Simulation summary

* HfV2Fe9 (R-3m): r2SCAN states at Fermi level with spin-orbit coupling 0.49 per eV per atom, cohesive energy with spin-orbit coupling 4.75 eV/atom